Simulation summary

monoclinic LaSe2 (lanthanum diselenide) [P21/c, #14], substitutional Sb on the Se site, crystallographic site 4e at (0.5, 0.68, 0.38), synthesis conditions most favoring the defect | r2SCAN+rVV10 with HSE06 band edges (remark: further charges may be stable) | formation energy with Fermi level in mid gap: 0.68 eV
orthorhombic Sr-Sn compound SrSn [Cmcm, #63] | PBEsol + SOC | resistivity rise at 300 K: 0.34 % per K | resistivity at 77 K: 9.1 μΩ cm | current weighted mean free path at 300 K: 8.2 nm | Drude lifetime at 300 K: 15 fs | electronic thermal conductivity by Wiedemann Franz at 300 K: 16 W/(m K) | plasma energy: 2.8 eV